Computed values

r2SCAN gives Sr₃Ga₃Al in C2/m a field gradient Vzz (Al) of -0.43 ×10²¹ V/m², a field gradient's asymmetry (Al) of 0.63, a quadrupole coupling size (Al) of 1.51 MHz and a highest NQR line (Al) of 0.426 MHz.
r2SCAN+rVV10 gives C₁₄H₁₂N₄PbS₂ in Pc a field gradient Vzz (Pb) of -15.3 ×10²¹ V/m² and a field gradient's asymmetry (Pb) of 0.76.
r2SCAN gives LaRuSbO in P4/nmm a field gradient Vzz (La) of 7.42 ×10²¹ V/m², a field gradient's asymmetry (La) of 0.00, a quadrupole coupling size (La) of 37.0 MHz, a highest NQR line (La) of 7.92 MHz, a field gradient Vzz (Ru) of 3.94 ×10²¹ V/m² and a field gradient's asymmetry (Ru) of 0.00.
r2SCAN+rVV10 gives RbSrBiBr6 in P-31c a field gradient Vzz (Rb) of 0.50 ×10²¹ V/m², a field gradient's asymmetry (Rb) of 0.00, a quadrupole coupling size (Rb) of 1.63 MHz, a highest NQR line (Rb) of 0.813 MHz, a field gradient Vzz (Sr) of 1.29 ×10²¹ V/m² and a field gradient's asymmetry (Sr) of 0.00.
r2SCAN+rVV10 gives BeSiSb₂ in I4̄2d a field gradient Vzz (Be) of -0.011 ×10²¹ V/m², a field gradient's asymmetry (Be) of 0.00, a quadrupole coupling size (Be) of 0.014 MHz, a highest NQR line (Be) of 0.007 MHz, a field gradient Vzz (Si) of 0.116 ×10²¹ V/m² and a field gradient's asymmetry (Si) of 0.00.
r2SCAN+rVV10 predicts that C12H14N4O4Zn in C2/c has a field gradient Vzz (Zn) of 2.18 ×10²¹ V/m², a field gradient's asymmetry (Zn) of 0.19, a quadrupole coupling size (Zn) of 6.43 MHz and a highest NQR line (Zn) of 1.92 MHz.
r2SCAN+rVV10 gives C15H12AgN3O3S in P-1 a field gradient Vzz (Ag) of -16.4 ×10²¹ V/m², a field gradient's asymmetry (Ag) of 0.18, a field gradient Vzz (S) of -21.2 ×10²¹ V/m², a field gradient's asymmetry (S) of 0.88, a quadrupole coupling size (S) of 35.6 MHz and a highest NQR line (S) of 20.0 MHz.
r2SCAN predicts that NbMn₄P₂ in P4₂/mnm has a field gradient Vzz (Nb) of 3.69 ×10²¹ V/m², a field gradient's asymmetry (Nb) of 0.24, a quadrupole coupling size (Nb) of 28.6 MHz, a highest NQR line (Nb) of 4.74 MHz, a field gradient Vzz (Mn) of -3.62 ×10²¹ V/m² and a field gradient's asymmetry (Mn) of 0.23.
r2SCAN predicts that LaFe₂Al₂B in P4/mmm has a field gradient Vzz (La) of -10.0 ×10²¹ V/m², a field gradient's asymmetry (La) of 0.13, a quadrupole coupling size (La) of 49.8 MHz, a highest NQR line (La) of 10.7 MHz, a field gradient Vzz (Fe) of -3.83 ×10²¹ V/m² and a field gradient's asymmetry (Fe) of 0.39.
r2SCAN+rVV10 gives Ce₂TeS₂ in P3̄m1 a field gradient Vzz (Te) of 0.15 ×10²¹ V/m², a field gradient's asymmetry (Te) of 0.00, a field gradient Vzz (S) of -0.80 ×10²¹ V/m², a field gradient's asymmetry (S) of 0.00, a quadrupole coupling size (S) of 1.35 MHz and a highest NQR line (S) of 0.675 MHz.
r2SCAN+U predicts that CsCuAsO₄ in C2/m has a field gradient Vzz (Cs) of -3.63 ×10²¹ V/m², a field gradient's asymmetry (Cs) of 0.04, a quadrupole coupling size (Cs) of 0.301 MHz, a highest NQR line (Cs) of 0.064 MHz, a field gradient Vzz (Cu) of -8.58 ×10²¹ V/m² and a field gradient's asymmetry (Cu) of 0.38.
r2SCAN+rVV10 predicts that Rb₂PaAt₆ in Fm3̄m has a field gradient Vzz (Rb) of 0.00 ×10²¹ V/m², a field gradient Vzz (At) of 13.9 ×10²¹ V/m² and a field gradient's asymmetry (At) of 0.00.